DFT results

Q: What does r2SCAN + spin-orbit coupling give for electrons in cubic HfO2 in Fm-3m?
A: The peak relaxation-time-normalized power factor at room temperature is 15 ×10¹⁰ W/(m K² s), the peak relaxation-time-normalized power factor at 600 K is 46 ×10¹⁰ W/(m K² s) and the peak relaxation-time-normalized power factor at 900 K is 79 ×10¹⁰ W/(m K² s).